First-principles data

EuSn2O2(OH)2 [P21] by r2SCAN+rVV10 => volume 14.7 Å³ per atom
ferroelectric LiNbO3 [R3c], Fe-on-Nb substitution (Fe_{Nb}) by r2SCAN with HSE06 band edges (remark: further charges may be stable) => unpaired electrons (charge +3) 4, unpaired electrons (charge 0) 3, unpaired electrons (charge -2) 5, unpaired electrons (charge -3) 4
MnP-type PtGe [Pnma] by r2SCAN meta-GGA => density of states within about 0.4 eV of the Fermi level 0.255 states/eV per atom, highest zone-centre vibration of the computed cell 250.7 cm⁻¹
Ti2WMoS2Se6 [Pmm2], (010) plane strained biaxially by +2%, remaining dimensions unchanged by rVV10 => lowest optical phonon at the zone centre (negative if imaginary) 17.56 cm⁻¹
Bi2O2(BO3) [Cmc21] by r2SCAN meta-GGA => volume 12.8 Å³ per atom
Mg2BN2Br [C2/c] by DFT (PBEsol) => static permittivity 9.9
K2HgSiSe4 [I-42m], lattice parameters set to K2HgGeSe4 values by TPSS => hole mass (harmonic mean over directions) 1.179 m_e
BaSb2B2O7 [R32], self-localized hole by r2SCAN meta-GGA => trapping energy 0.18 eV, level above valence band 1.33 eV, distortion energy 1.15 eV